DFT results

compound; symmetry; theory; result
BaMn(PO4)F2; P21/c; r2SCAN+U; "average second-order on-site IFC of Ba atoms 93 N/m; average second-order on-site IFC of Mn atoms 354 N/m; average second-order on-site IFC of P atoms 969 N/m; average second-order on-site IFC of O atoms 326 N/m; average second-order on-site IFC of F atoms 106 N/m"
YCoSi2; Cmcm; r2SCAN; "average second-order on-site IFC of Y atoms 122 N/m; average second-order on-site IFC of Co atoms 191 N/m; average second-order on-site IFC of Si atoms 148 N/m"